DFT results

[r2SCAN+rVV10] YBiTe3 (R3m): tellurium 5p occupation number per atom = 4.5, band center ε_5p − E_VBM of occupied Te states = -2.10 eV
[r2SCAN+rVV10 with HSE06 band edges] monoclinic GdNbO4 (010) on top of rhombohedral MgTiO3 (01-12) (remark: 4f levels left out): VBO (GdNbO4 relative to MgTiO3) = -0.69 eV, CBO (GdNbO4 relative to MgTiO3) = -0.77 eV
[hybrid DFT (HSE06)] C12H12O3S (P-1): computed bandgap = 4.09 eV
[r2SCAN with HSE06 band edges] norsethite BaMg(CO3)2 (R-3c), vacant oxygen site (Va_O), in the growth that favours it most: energy of formation for net charge +2 with the electron chemical potential at the VBM = -3.06 eV, energy of formation for net charge +1 with the electron chemical potential at the VBM = -0.21 eV, energy of formation for net charge 0 with the electron chemical potential at the VBM = 2.31 eV, energy of formation for net charge -1 with the electron chemical potential at the VBM = 7.59 eV, energy of formation for net charge -2 with the electron chemical potential at the VBM = 13.79 eV
[DFT (r2SCAN)] MnFeZnN (R3m): real part ε_1 of the complex permittivity for 633 nm light = -0.30, absorptive part ε_2 of the complex permittivity for 633 nm light = 18
[r2SCAN+rVV10] demicheleite-(Cl) (BiSCl), at 300 K: lattice contribution to the thermal conductivity parallel to a = 0.67 W/(m·K), lattice thermal conductivity κ_l in the b direction = 2.7 W/(m·K), c-axis phonon thermal conductivity k_ph = 0.81 W/(m·K)
[r2SCAN+rVV10] rhombohedral Bi (0001)/tetragonal BiOCl (001) (remark: this method failed a lab check: work of separation): work of separation (WoS) = 0.288 J m-2
[DFT (PBEsol)] Sc2Mn3Al (R-3m), neutral vacant manganese site (Va_Mn), 24-atom cell, from the pure elements: formation energy E_f = 2.29 eV
[DFT (r2SCAN)] NdBi2O4I (P4/mmm): vibrational frequency with the highest IR intensity = 254 cm-1, integrated intensity of the strongest infrared absorption band = 5402 km/mol, total intensity of the IR-active modes = 7974 km/mol, maximum polar-mode LO frequency ω_LO = 511 cm-1
[DFT (r2SCAN)] Zn2GeSiAs4(101) slab (I-4), top layer Zn, then As and Ge and, on the other side, top layer As, then Zn: average surface energy = 0.91 J m-2, mean tensile surface stress averaged over in-plane directions = 1.3 N/m
[DFT (r2SCAN)] MnAu3Zn (P21/m): bulk resistivity times mean free path along the axis where the product is largest = 25.1 ×10⁻¹⁶ Ω m²
[DFT (r2SCAN)] Ti4BBi (P21/m): density of states at the Fermi energy including spin-orbit interaction = 0.70 per eV per atom
[DFT (r2SCAN)] Zr3PdPt2ZnAl2 (Amm2): DOS at the Fermi level = 0.51 per eV per atom
[DFT (PBEsol)] Pd5Se4 (P21/c): T_c (μ* = 0.10) = 0.00 K, T_c (μ* = 0.16) = 0.00 K
[r2SCAN+rVV10] Rb3SF (P4/mbm): electron density-of-states effective mass = 0.33 m₀, effective density of states in the conduction band at 300 K = 4.8e+18 cm⁻³, energy difference between the first and second conduction bands = 1.28 eV, valence-band hole effective mass = 3.3 m₀, density of states effective mass of holes = 6.2 m₀, VB effective density of states at 300 K = 3.9e+20 cm⁻³
[hybrid DFT (HSE06)] ThHf2N4 (Cmcm): computed E_g^dir = 0.91 eV, computed band gap with SOC = 0.42 eV, computed E_g^dir (with SOC) = 0.90 eV
[r2SCAN+rVV10 with HSE06 band edges] CdZnTe2 (Cm), Mn on Zn's site, site 2a at 0.49 0 0.49, in the growth that favours it most: energy of formation for net charge -1 with the electron chemical potential at the VBM = 2.36 eV
[DFT (r2SCAN)] CdMnCr4S8 (F-43m): total magnetic moment per atom = 0.50 Bohr magnetons per atom
[DFT (r2SCAN)] WFeIr2 (I4/mmm): total magnetic moment per atom = 0.68 Bohr magnetons per atom
[r2SCAN+rVV10] Rb3Np3SnSe8 (P2/m), 119Sn Mössbauer spectrum: ⟨δ⟩ relative to CaSnO3 or SnO2 = 2.71 mm/s
[DFT (r2SCAN)] LiAl(PO4)(OH) (P-1): highest phonon frequency ω_max = 3573 cm-1, frequency of the uppermost LO branch as q → 0 = 3573 cm-1, average phonon frequency ⟨ω⟩ = 655 cm-1, Debye characteristic temperature from the first moment of the phonon spectrum = 1257 K, maximum phonon gap = 2307 cm-1, zero-point energy = 121.8 meV/atom
[hybrid DFT (HSE06)] ScSbO4 (Cmmm): computed bandgap = 3.41 eV
[DFT (PBEsol)] Mn2Hg2SeTe3 (Cm) (remark: doubtful: it relaxed to a cell whose proportions differ from the given one's by over 8%): heat of formation = -0.04 eV per atom
[DFT (r2SCAN)] LuCu2O4 (C2/c), (111) surface, ending in O over O and LuO and, on the other side, ending in Cu over O: average surface energy = 1.36 J m-2, occupied surface-state level above the bulk VBM = 0.25 eV, mean tensile surface stress averaged over in-plane directions = 1.6 N/m